{"compound": "Sm2ReO5", "space_group": "P4/n, #85", "system": "T = 300 K", "method": "r2SCAN", "lattice thermal conductivity within one 100 nm grain (a) [W/(m K)]": 2.7, "lattice thermal conductivity within one 100 nm grain (b) [W/(m K)]": 2.7, "lattice thermal conductivity within one 100 nm grain (c) [W/(m K)]": 2.9}
{"compound": "Lu3ScO6", "space_group": "R-3, #148", "system": "T = 600 K", "method": "r2SCAN", "lattice thermal conductivity within one 100 nm grain (a) [W/(m K)]": 3.9, "lattice thermal conductivity within one 100 nm grain (b) [W/(m K)]": 3.9, "lattice thermal conductivity within one 100 nm grain (c) [W/(m K)]": 3.3}
{"compound": "Mg6ZnCoO8", "space_group": "P4/mmm, #123", "system": "T = 300 K", "method": "r2SCAN+U", "lattice thermal conductivity within one 100 nm grain (a) [W/(m K)]": 13, "lattice thermal conductivity within one 100 nm grain (b) [W/(m K)]": 13, "lattice thermal conductivity within one 100 nm grain (c) [W/(m K)]": 7.1}
{"compound": "Ni2MnSnO6", "space_group": "R3, #146", "system": "T = 300 K", "method": "r2SCAN+U", "lattice thermal conductivity within one 100 nm grain (a) [W/(m K)]": 7.7, "lattice thermal conductivity within one 100 nm grain (b) [W/(m K)]": 7.7, "lattice thermal conductivity within one 100 nm grain (c) [W/(m K)]": 8.0}
{"compound": "InCrO3", "space_group": "R-3, #148", "system": "T = 300 K", "method": "r2SCAN+U", "lattice thermal conductivity within one 100 nm grain (a) [W/(m K)]": 7.2, "lattice thermal conductivity within one 100 nm grain (b) [W/(m K)]": 7.2, "lattice thermal conductivity within one 100 nm grain (c) [W/(m K)]": 7.0}
{"compound": "Ca3Te2Se", "space_group": "Immm, #71", "system": "T = 300 K", "method": "r2SCAN+rVV10", "lattice thermal conductivity within one 100 nm grain (a) [W/(m K)]": 3.8, "lattice thermal conductivity within one 100 nm grain (b) [W/(m K)]": 4.8, "lattice thermal conductivity within one 100 nm grain (c) [W/(m K)]": 3.2}
{"compound": "Sr2Re6S11", "space_group": "R-3c, #167", "system": "T = 600 K", "method": "r2SCAN", "lattice thermal conductivity within one 100 nm grain (a) [W/(m K)]": 0.64, "lattice thermal conductivity within one 100 nm grain (b) [W/(m K)]": 0.64, "lattice thermal conductivity within one 100 nm grain (c) [W/(m K)]": 1.0}
{"compound": "Mg4MnTe4Se", "space_group": "I-4", "system": "at 300 K", "method": "r2SCAN+rVV10", "lattice thermal conductivity within one 100 nm grain (a) [W/(m K)]": 3.4, "lattice thermal conductivity within one 100 nm grain (b) [W/(m K)]": 3.4, "lattice thermal conductivity within one 100 nm grain (c) [W/(m K)]": 3.2}
{"compound": "KHC3O2", "space_group": "P21/c", "system": "at 300 K", "method": "r2SCAN", "lattice thermal conductivity within one 100 nm grain (a) [W/(m K)]": 0.77, "lattice thermal conductivity within one 100 nm grain (c) [W/(m K)]": 1.4}
{"compound": "Sr3P3N7", "space_group": "P2/c, #13", "system": "T = 600 K", "method": "r2SCAN", "lattice thermal conductivity within one 100 nm grain (a) [W/(m K)]": 2.2, "lattice thermal conductivity within one 100 nm grain (b) [W/(m K)]": 1.2, "lattice thermal conductivity within one 100 nm grain (c) [W/(m K)]": 3.3}
{"compound": "Li2NiO2", "space_group": "Immm, #71", "system": "T = 300 K", "method": "r2SCAN+U", "lattice thermal conductivity within one 100 nm grain (a) [W/(m K)]": 40, "lattice thermal conductivity within one 100 nm grain (b) [W/(m K)]": 9.4, "lattice thermal conductivity within one 100 nm grain (c) [W/(m K)]": 12}
{"compound": "Ge2S3", "space_group": "Pnma", "system": "at 300 K", "method": "r2SCAN+rVV10", "lattice thermal conductivity within one 100 nm grain (a) [W/(m K)]": 0.77, "lattice thermal conductivity within one 100 nm grain (b) [W/(m K)]": 6.4, "lattice thermal conductivity within one 100 nm grain (c) [W/(m K)]": 0.60}
{"compound": "β-germanium disulfide", "space_group": "P2_1/c, #14", "system": "T = 300 K", "method": "r2SCAN+rVV10", "lattice thermal conductivity within one 100 nm grain (a) [W/(m K)]": 1.3, "lattice thermal conductivity within one 100 nm grain (b) [W/(m K)]": 1.3, "lattice thermal conductivity within one 100 nm grain (c) [W/(m K)]": 0.39}
{"compound": "SrEr2S4", "space_group": "Pnma", "system": "at 600 K", "method": "r2SCAN", "lattice thermal conductivity within one 100 nm grain (a) [W/(m K)]": 0.72, "lattice thermal conductivity within one 100 nm grain (b) [W/(m K)]": 1.6, "lattice thermal conductivity within one 100 nm grain (c) [W/(m K)]": 0.92}
{"compound": "HfTeSe", "space_group": "C2/m, #12", "system": "T = 600 K", "method": "r2SCAN+rVV10", "lattice thermal conductivity within one 100 nm grain (a) [W/(m K)]": 0.77, "lattice thermal conductivity within one 100 nm grain (b) [W/(m K)]": 3.0, "lattice thermal conductivity within one 100 nm grain (c) [W/(m K)]": 2.4}
{"compound": "HfNb3O6", "space_group": "R-3, #148", "system": "T = 300 K", "method": "r2SCAN", "lattice thermal conductivity within one 100 nm grain (a) [W/(m K)]": 5.3, "lattice thermal conductivity within one 100 nm grain (b) [W/(m K)]": 5.3, "lattice thermal conductivity within one 100 nm grain (c) [W/(m K)]": 6.1}
{"compound": "La2Pt2O5", "space_group": "P4_2/m, #84", "system": "T = 600 K", "method": "r2SCAN", "lattice thermal conductivity within one 100 nm grain (a) [W/(m K)]": 2.4, "lattice thermal conductivity within one 100 nm grain (b) [W/(m K)]": 2.4, "lattice thermal conductivity within one 100 nm grain (c) [W/(m K)]": 4.4}
{"compound": "Pb2CdTeO6", "space_group": "C2/c", "system": "at 300 K", "method": "r2SCAN", "lattice thermal conductivity within one 100 nm grain (a) [W/(m K)]": 1.0, "lattice thermal conductivity within one 100 nm grain (b) [W/(m K)]": 1.1, "lattice thermal conductivity within one 100 nm grain (c) [W/(m K)]": 1.2}
{"compound": "Mg14CoVO16", "space_group": "Pmmm, #47", "system": "T = 300 K", "method": "r2SCAN+U", "lattice thermal conductivity within one 100 nm grain (a) [W/(m K)]": 16, "lattice thermal conductivity within one 100 nm grain (b) [W/(m K)]": 13, "lattice thermal conductivity within one 100 nm grain (c) [W/(m K)]": 14}
{"compound": "CaLa2Te4", "space_group": "P2/m, #10", "system": "T = 300 K", "method": "r2SCAN+rVV10", "lattice thermal conductivity within one 100 nm grain (a) [W/(m K)]": 1.3, "lattice thermal conductivity within one 100 nm grain (b) [W/(m K)]": 2.1, "lattice thermal conductivity within one 100 nm grain (c) [W/(m K)]": 1.6}
{"compound": "La2AlCrO6", "space_group": "C2/m, #12", "system": "T = 300 K", "method": "r2SCAN+U", "lattice thermal conductivity within one 100 nm grain (a) [W/(m K)]": 3.8, "lattice thermal conductivity within one 100 nm grain (b) [W/(m K)]": 4.9, "lattice thermal conductivity within one 100 nm grain (c) [W/(m K)]": 4.6}
{"compound": "CuAlTeSe", "space_group": "I212121", "system": "at 600 K", "method": "r2SCAN", "lattice thermal conductivity within one 100 nm grain (a) [W/(m K)]": 1.4, "lattice thermal conductivity within one 100 nm grain (b) [W/(m K)]": 1.4, "lattice thermal conductivity within one 100 nm grain (c) [W/(m K)]": 1.3}
{"compound": "InGaAsP", "space_group": "R3m", "system": "at 300 K", "method": "r2SCAN+rVV10", "lattice thermal conductivity within one 100 nm grain (a) [W/(m K)]": 9.2, "lattice thermal conductivity within one 100 nm grain (b) [W/(m K)]": 9.2, "lattice thermal conductivity within one 100 nm grain (c) [W/(m K)]": 6.3}
{"compound": "Zr2FePtBi2", "space_group": "I-42d, #122", "system": "T = 600 K", "method": "r2SCAN", "lattice thermal conductivity within one 100 nm grain (a) [W/(m K)]": 2.5, "lattice thermal conductivity within one 100 nm grain (b) [W/(m K)]": 2.5, "lattice thermal conductivity within one 100 nm grain (c) [W/(m K)]": 2.3}
{"compound": "La3InO6", "space_group": "Cmc2_1, #36", "system": "T = 600 K", "method": "r2SCAN", "lattice thermal conductivity within one 100 nm grain (a) [W/(m K)]": 1.5, "lattice thermal conductivity within one 100 nm grain (b) [W/(m K)]": 1.4, "lattice thermal conductivity within one 100 nm grain (c) [W/(m K)]": 1.7}
{"compound": "CdP2", "space_group": "I4122", "system": "at 300 K", "method": "r2SCAN", "lattice thermal conductivity within one 100 nm grain (a) [W/(m K)]": 2.1, "lattice thermal conductivity within one 100 nm grain (b) [W/(m K)]": 2.1, "lattice thermal conductivity within one 100 nm grain (c) [W/(m K)]": 4.0}
{"compound": "RbDyZnTe3", "space_group": "Cmcm", "system": "at 300 K", "method": "r2SCAN+rVV10", "lattice thermal conductivity within one 100 nm grain (a) [W/(m K)]": 1.6, "lattice thermal conductivity within one 100 nm grain (b) [W/(m K)]": 0.33, "lattice thermal conductivity within one 100 nm grain (c) [W/(m K)]": 0.90}
{"compound": "CaAl2Te4", "space_group": "P4/nbm, #125", "system": "T = 600 K", "method": "r2SCAN+rVV10", "lattice thermal conductivity within one 100 nm grain (a) [W/(m K)]": 0.54, "lattice thermal conductivity within one 100 nm grain (b) [W/(m K)]": 0.54, "lattice thermal conductivity within one 100 nm grain (c) [W/(m K)]": 1.2}
{"compound": "lanthanum lutetium oxide", "space_group": "R-3, #148", "system": "T = 600 K", "method": "r2SCAN", "lattice thermal conductivity within one 100 nm grain (a) [W/(m K)]": 2.6, "lattice thermal conductivity within one 100 nm grain (b) [W/(m K)]": 2.6, "lattice thermal conductivity within one 100 nm grain (c) [W/(m K)]": 2.1}
{"compound": "X1-LSO", "system": "T = 300 K", "method": "r2SCAN", "lattice thermal conductivity within one 100 nm grain (a) [W/(m K)]": 2.0, "lattice thermal conductivity within one 100 nm grain (b) [W/(m K)]": 3.1, "lattice thermal conductivity within one 100 nm grain (c) [W/(m K)]": 2.8}
{"compound": "Cu2ScGaO4", "space_group": "P-3m1", "system": "at 600 K", "method": "r2SCAN", "lattice thermal conductivity within one 100 nm grain (a) [W/(m K)]": 4.9, "lattice thermal conductivity within one 100 nm grain (b) [W/(m K)]": 4.9, "lattice thermal conductivity within one 100 nm grain (c) [W/(m K)]": 6.9}
{"compound": "Ba2Ta2TeO10", "space_group": "Pbca, #61", "system": "T = 300 K", "method": "r2SCAN", "lattice thermal conductivity within one 100 nm grain (a) [W/(m K)]": 2.3, "lattice thermal conductivity within one 100 nm grain (b) [W/(m K)]": 1.2, "lattice thermal conductivity within one 100 nm grain (c) [W/(m K)]": 1.8}